First-principles data

## As₂TeSe₂ [C2/m, no. 12], hole carriers
HSE06 with spin–orbit coupling results
thermoelectric power at 300 K and a carrier density of 1e+18 cm⁻³: 477 μV/K
thermoelectric power at 300 K and a carrier density of 1e+19 cm⁻³: 290 μV/K
thermoelectric power at 300 K and a carrier density of 1e+20 cm⁻³: 149 μV/K
thermoelectric power at 300 K and a carrier density of 1e+21 cm⁻³: 51 μV/K

## Rh₅Ir₄ [I4/mmm, no. 139]
DFT-r2SCAN results
bare conduction-electron plasma energy E_p: 7.98 eV
minimum unscreened plasma energy over polarizations: 7.90 eV
Q_LSP (−ε′/ε″) at 633 nm: 0.85
total solar absorptance of an opaque surface: 18 %
VLT (10 nm film): 9 %
spectral width of the indefinite-permittivity range: 0.00 eV